Task: estimate the r²SCAN+D4 result for CdZnS2 in P-4m2.
Answer: conventional cell volume (4 atoms) 88.25 Å³ and volume per atom 22.06 Å³

Task: estimate the PBEsol result for Ga4NAs2Sb in Pmm2.
Answer: unit cell volume 165.2 Å³ and number of formula units Z 1